Computed values

Formula & Space group & Method & Remark & Result \\
\hline
Co2GaO6 & P4_2/mnm & r2SCAN & - & total magnetization per formula unit 3.00 μB \\
ZnV4(PO4)6 & P-1 & r2SCAN+U & - & magnetic moment per formula unit 0.00 μB \\
Sr3Nb2O7 & I4/mmm & HSE06 & - & magnetic moment 0.37 μB per formula unit \\
MgFeCr4O8 & F-43m & r2SCAN & the magnetic order is undecided & net magnetic moment 2.00 μB/formula unit \\
TaOF3 & Cmcm & r2SCAN & - & total spin moment per formula unit 0.00 μB \\
SrBr2 & Pbca & r2SCAN & - & total magnetic moment 0.00 μB per formula unit \\
L21 Ni2MnIn & - & HSE06 & - & magnetic moment 6.0 μB per formula unit \\
Fe2Ni & Fd-3m & r2SCAN & another spin order may be lower & net magnetic moment 6.15 μB per formula unit \\